{"compound": "NiMgGeO4", "space_group": "Imma", "system": "temperature: 300", "method": "Boltzmann equation in r2SCAN+U+rVV10", "mean phonon Γ/ω at 300 K (r2SCAN+U BTE) [%]": 0.81, "relative contribution of phonon coherences to the lattice thermal conductivity at 300 K (BTE, r2SCAN+U) [%]": 1.42}